DFT results

C16H24Cl4N2Pd [C2, No. 5] | r2SCAN+rVV10 | conventional cell volume: 994.5 Å³ | number of formula units Z: 2
NbMoN2 [R-3m, No. 166] | optB88-vdW | cell volume (hexagonal axes): 127.7 Å³ | number of formula units Z: 3
Cu(NO3)2 [P21/c, No. 14] | r2SCAN+rVV10 | conventional cell volume (Z = 2): 216.2 Å³ | volume per atom: 12.01 Å³
RbZn2AsS [I-4m2, No. 119] | PBE+D3(BJ)+U | unit cell volume: 260.3 Å³ | number of formula units Z: 2 | volume per atom: 26.03 Å³
InSe [Pnnm, No. 58] | DFT-LDA (remark: doubtful: it relaxed to a cell whose proportions differ from the given one's by over 8%) | cell volume V (8 atoms): 198.1 Å³ | volume per atom: 24.77 Å³
LiPS3 [C2/m, No. 12] | r²SCAN | unit cell volume (Z = 4): 425.0 Å³
ordered PbHf0.5Zr0.5O3 [P4mm, No. 99] | GGA-PBEsol | cell volume V: 285.1 Å³ | number of atoms in the cell: 20
CdGaBrCl4 [C2/m, No. 12] | r2SCAN+rVV10 | unit cell volume: 949.2 Å³ | number of atoms in the cell: 28
ZrO2 [Pca21, No. 29] | GGA-PBEsol | cell volume: 134.8 Å³ | number of atoms in the cell: 12
K2Ag2SeTe [P4mm, No. 99] | r2SCAN+D3(BJ) | cell volume: 163.6 Å³ | number of formula units Z: 1
Ba2PdTe [R-3m, No. 166] | GGA-PBEsol | cell volume V (hexagonal axes): 451.3 Å³ | number of atoms in the cell: 12 | volume per atom: 37.61 Å³
Zr17MoO18 [P-62m] | r²SCAN | volume of the unit cell (72 atoms): 924.5 Å³
Hf4ReOs3 [Im-3m] | r²SCAN | cell volume: 273.8 Å³ | number of formula units Z: 2
Bi3S4 [R-3m] | r2SCAN+D3(BJ) | cell volume V (hexagonal axes): 549.2 Å³ | number of atoms in the cell: 21
B20 PtAl [P213, No. 198] | vdW-DF-cx | cell volume: 116.2 Å³ | number of atoms in the cell: 8
CrFeH [Pmma, No. 51] | GGA-PBEsol | unit cell volume: 45.70 Å³ | number of atoms in the cell: 6